Simulation summary

Ca₃Al₂O₆ (space group R-3, rhombohedral) was studied in r2SCAN, from the elastic constants, where its longitudinal sound speed of a polycrystal equals 7.90 km/s, its shear sound speed of a polycrystal equals 4.30 km/s and its Debye temperature from the elastic constants equals 598 K.